Simulation summary

At the DFT-r2SCAN level, Ti<sub>2</sub>Ni<sub>2</sub>Sn in P4<sub>2</sub>/mnm shows a bulk modulus of 158 GPa.